When EuGeRuO6 in P312 is calculated with r²SCAN shifted to the HSE06 gap, the calculated offset of the absorption onset above the band gap is 0.00 eV, the direct absorption edge (α = 10 μm⁻¹) is 2.55 eV, the linear absorption coefficient (direct transitions, 589 nm) is 0.00 per μm and the ideal PCE at 0.5 μm absorber thickness (direct transitions only) is 11.7 %.

We ran r²SCAN+rVV10 shifted to the HSE06 gap on Na2PrErTe4 in P2/m (remark: 4f levels left out) and found that its calculated offset of the absorption onset above the band gap is 0.83 eV, its direct absorption edge (α = 10 μm⁻¹) is 2.80 eV, its linear absorption coefficient (direct transitions, 589 nm) is 0.30 per μm and its ideal PCE at 0.5 μm absorber thickness (direct transitions only) is 12.1 %.

We ran r²SCAN shifted to the HSE06 gap on InSb2O4Br in P4/mmm and found that its calculated offset of the absorption onset above the band gap is 0.80 eV, its direct absorption edge (α = 10 μm⁻¹) is 3.62 eV, its linear absorption coefficient (direct transitions, 589 nm) is 0.00 per μm and its ideal PCE at 0.5 μm absorber thickness (direct transitions only) is 5.8 %.

We ran r²SCAN+U+rVV10 shifted to the HSE06 gap on BiCrBr6 in C2 and found that its calculated offset of the absorption onset above the band gap is 0.32 eV, its direct absorption edge (α = 10 μm⁻¹) is 3.33 eV, its linear absorption coefficient (direct transitions, 589 nm) is 0.00 per μm and its ideal PCE at 0.5 μm absorber thickness (direct transitions only) is 5.7 %.

We ran r²SCAN+U+rVV10 shifted to the HSE06 gap on CrTiBr6 in C2/c and found that its calculated offset of the absorption onset above the band gap is 0.08 eV, its direct absorption edge (α = 10 μm⁻¹) is 3.32 eV, its linear absorption coefficient (direct transitions, 589 nm) is 0.00 per μm and its ideal PCE at 0.5 μm absorber thickness (direct transitions only) is 13.2 %.

We ran r²SCAN shifted to the HSE06 gap on Rb2Tl2PtO6 in C2/m and found that its calculated offset of the absorption onset above the band gap is 0.59 eV, its direct absorption edge (α = 10 μm⁻¹) is 3.33 eV, its linear absorption coefficient (direct transitions, 589 nm) is 0.00 per μm and its ideal PCE at 0.5 μm absorber thickness (direct transitions only) is 4.7 %.

We ran r²SCAN+rVV10 shifted to the HSE06 gap on Rb2SrCeS4 in P2/m and found that its calculated offset of the absorption onset above the band gap is 0.44 eV, its direct absorption edge (α = 10 μm⁻¹) is 2.91 eV, its linear absorption coefficient (direct transitions, 589 nm) is 0.00 per μm and its ideal PCE at 0.5 μm absorber thickness (direct transitions only) is 10.7 %.

We ran r²SCAN shifted to the HSE06 gap on K3Ca2RhO6 in C2/m and found that its calculated offset of the absorption onset above the band gap is 0.03 eV, its direct absorption edge (α = 10 μm⁻¹) is 1.72 eV and its ideal PCE at 0.5 μm absorber thickness (direct transitions only) is 20.7 %.

When Na2Mn2OSe2 in I4/mmm is calculated with r²SCAN shifted to the HSE06 gap, the calculated offset of the absorption onset above the band gap is 0.71 eV, the direct absorption edge (α = 10 μm⁻¹) is 3.19 eV, the linear absorption coefficient (direct transitions, 589 nm) is 0.00 per μm and the ideal PCE at 0.5 μm absorber thickness (direct transitions only) is 2.4 %.

We ran r²SCAN+rVV10 shifted to the HSE06 gap on CsTlSe in P4/nmm and found that its calculated offset of the absorption onset above the band gap is 0.11 eV, its direct absorption edge (α = 10 μm⁻¹) is 2.68 eV, its linear absorption coefficient (direct transitions, 589 nm) is 5.2 per μm and its ideal PCE at 0.5 μm absorber thickness (direct transitions only) is 27.4 %.

When Sr2AgPbCl8 in P-1 is calculated with r²SCAN+rVV10 shifted to the HSE06 gap, the calculated offset of the absorption onset above the band gap is 0.07 eV, the direct absorption edge (α = 10 μm⁻¹) is 2.36 eV, the linear absorption coefficient (direct transitions, 589 nm) is 1.3 per μm and the ideal PCE at 0.5 μm absorber thickness (direct transitions only) is 18.5 %.

We ran r²SCAN+U+rVV10 shifted to the HSE06 gap on Rb2InTiI6 in P-1 and found that its calculated offset of the absorption onset above the band gap is 0.00 eV, its direct absorption edge (α = 10 μm⁻¹) is 2.54 eV, its linear absorption coefficient (direct transitions, 589 nm) is 8.6 per μm and its ideal PCE at 0.5 μm absorber thickness (direct transitions only) is 28.5 %.

We ran r²SCAN+rVV10 shifted to the HSE06 gap on C18H10Cl2O2S2 in P-1 and found that its calculated offset of the absorption onset above the band gap is 0.01 eV, its direct absorption edge (α = 10 μm⁻¹) is 2.01 eV and its ideal PCE at 0.5 μm absorber thickness (direct transitions only) is 19.4 %.

We ran r²SCAN+U shifted to the HSE06 gap on Sr4Y2Fe6O15 in Fmm2 and found that its calculated offset of the absorption onset above the band gap is 0.10 eV, its direct absorption edge (α = 10 μm⁻¹) is 2.45 eV, its linear absorption coefficient (direct transitions, 589 nm) is 4.2 per μm and its ideal PCE at 0.5 μm absorber thickness (direct transitions only) is 27.9 %.

We ran r²SCAN+rVV10 shifted to the HSE06 gap on ZrSe2Br2 in C2/m and found that its calculated offset of the absorption onset above the band gap is 0.44 eV, its direct absorption edge (α = 10 μm⁻¹) is 2.83 eV, its linear absorption coefficient (direct transitions, 589 nm) is 0.47 per μm and its ideal PCE at 0.5 μm absorber thickness (direct transitions only) is 15.5 %.

We ran r²SCAN+U shifted to the HSE06 gap on Na2AgUCl8 in P2/m and found that its calculated offset of the absorption onset above the band gap is 0.03 eV, its linear absorption coefficient (direct transitions, 589 nm) is 2.8 per μm and its ideal PCE at 0.5 μm absorber thickness (direct transitions only) is 25.8 %.

We ran r²SCAN+U+rVV10 shifted to the HSE06 gap on NaVBr4 in P-1 and found that its calculated offset of the absorption onset above the band gap is 0.17 eV, its direct absorption edge (α = 10 μm⁻¹) is 2.90 eV, its linear absorption coefficient (direct transitions, 589 nm) is 0.00 per μm and its ideal PCE at 0.5 μm absorber thickness (direct transitions only) is 10.0 %.

We ran r²SCAN+rVV10 shifted to the HSE06 gap on Cs2KYAs2 in Ibam and found that its calculated offset of the absorption onset above the band gap is 0.09 eV, its direct absorption edge (α = 10 μm⁻¹) is 2.55 eV, its linear absorption coefficient (direct transitions, 589 nm) is 2.4 per μm and its ideal PCE at 0.5 μm absorber thickness (direct transitions only) is 22.3 %.

We ran r²SCAN+rVV10 shifted to the HSE06 gap on Ta3PoI7 in P3m1 and found that its calculated offset of the absorption onset above the band gap is 0.11 eV, its direct absorption edge (α = 10 μm⁻¹) is 1.70 eV, its linear absorption coefficient (direct transitions, 589 nm) is 17 per μm and its ideal PCE at 0.5 μm absorber thickness (direct transitions only) is 29.5 %.

When CuFe(PO4)2 in P21/m is calculated with r²SCAN+U shifted to the HSE06 gap, the calculated offset of the absorption onset above the band gap is 0.00 eV, the direct absorption edge (α = 10 μm⁻¹) is 1.67 eV, the linear absorption coefficient (direct transitions, 589 nm) is 9.3 per μm and the ideal PCE at 0.5 μm absorber thickness (direct transitions only) is 32.9 %.

When Ca2LaCuSe4 in Cmcm is calculated with r²SCAN+rVV10 shifted to the HSE06 gap, the calculated offset of the absorption onset above the band gap is 0.83 eV, the direct absorption edge (α = 10 μm⁻¹) is 3.08 eV, the linear absorption coefficient (direct transitions, 589 nm) is 0.00 per μm and the ideal PCE at 0.5 μm absorber thickness (direct transitions only) is 8.4 %.

We ran r²SCAN shifted to the HSE06 gap on Cs2Tl4O7 in P-31m and found that its calculated offset of the absorption onset above the band gap is 0.24 eV, its direct absorption edge (α = 10 μm⁻¹) is 2.35 eV, its linear absorption coefficient (direct transitions, 589 nm) is 8.7 per μm and its ideal PCE at 0.5 μm absorber thickness (direct transitions only) is 26.5 %.

We ran r²SCAN shifted to the HSE06 gap on Cu7P12S9Br7 in P63mc and found that its calculated offset of the absorption onset above the band gap is 0.29 eV, its direct absorption edge (α = 10 μm⁻¹) is 3.17 eV, its linear absorption coefficient (direct transitions, 589 nm) is 0.00 per μm and its ideal PCE at 0.5 μm absorber thickness (direct transitions only) is 5.8 %.

We ran r²SCAN+rVV10 shifted to the HSE06 gap on BaMg2Se3 in Immm and found that its calculated offset of the absorption onset above the band gap is 0.75 eV, its direct absorption edge (α = 10 μm⁻¹) is 3.83 eV, its linear absorption coefficient (direct transitions, 589 nm) is 0.00 per μm and its ideal PCE at 0.5 μm absorber thickness (direct transitions only) is 3.3 %.

We ran r²SCAN shifted to the HSE06 gap on Gd2Cu2O2SeS in P4mm and found that its calculated offset of the absorption onset above the band gap is 0.13 eV, its direct absorption edge (α = 10 μm⁻¹) is 3.30 eV, its linear absorption coefficient (direct transitions, 589 nm) is 0.00 per μm and its ideal PCE at 0.5 μm absorber thickness (direct transitions only) is 9.5 %.

When TlCrSnBr6 in P312 is calculated with r²SCAN+U+rVV10 shifted to the HSE06 gap, the calculated offset of the absorption onset above the band gap is 0.08 eV, the direct absorption edge (α = 10 μm⁻¹) is 2.87 eV, the linear absorption coefficient (direct transitions, 589 nm) is 3.4 per μm and the ideal PCE at 0.5 μm absorber thickness (direct transitions only) is 15.3 %.

We ran r²SCAN shifted to the HSE06 gap on BaCuTiSe3 in Cmcm and found that its calculated offset of the absorption onset above the band gap is 0.35 eV, its direct absorption edge (α = 10 μm⁻¹) is 2.12 eV, its linear absorption coefficient (direct transitions, 589 nm) is 9.0 per μm and its ideal PCE at 0.5 μm absorber thickness (direct transitions only) is 21.5 %.

When Cs4Rb2BiAs in P-6m2 is calculated with r²SCAN+rVV10 shifted to the HSE06 gap, the calculated offset of the absorption onset above the band gap is 0.36 eV, the direct absorption edge (α = 10 μm⁻¹) is 1.48 eV, the linear absorption coefficient (direct transitions, 589 nm) is 30 per μm and the ideal PCE at 0.5 μm absorber thickness (direct transitions only) is 7.5 %.

We ran r²SCAN+rVV10 shifted to the HSE06 gap on C6H6N2OS2 in P21 and found that its calculated offset of the absorption onset above the band gap is 0.03 eV, its linear absorption coefficient (direct transitions, 589 nm) is 0.00 per μm and its ideal PCE at 0.5 μm absorber thickness (direct transitions only) is 8.1 %.

We ran r²SCAN shifted to the HSE06 gap on Na2LiUSe4 in Fmmm and found that its calculated offset of the absorption onset above the band gap is 0.19 eV, its direct absorption edge (α = 10 μm⁻¹) is 2.35 eV, its linear absorption coefficient (direct transitions, 589 nm) is 2.9 per μm and its ideal PCE at 0.5 μm absorber thickness (direct transitions only) is 23.1 %.

When BiInSn2Te5 in Cmc21 is calculated with r²SCAN shifted to the HSE06 gap+SOC, the calculated offset of the absorption onset above the band gap is 0.11 eV, the direct absorption edge (α = 10 μm⁻¹) is 1.20 eV, the linear absorption coefficient (direct transitions, 589 nm) is 56 per μm and the ideal PCE at 0.5 μm absorber thickness (direct transitions only) is 23.8 %.

When BaCo(PO4)2 in C2/m is calculated with r²SCAN+U shifted to the HSE06 gap, the calculated offset of the absorption onset above the band gap is 0.33 eV, the direct absorption edge (α = 10 μm⁻¹) is 2.53 eV, the linear absorption coefficient (direct transitions, 589 nm) is 0.00 per μm and the ideal PCE at 0.5 μm absorber thickness (direct transitions only) is 12.2 %.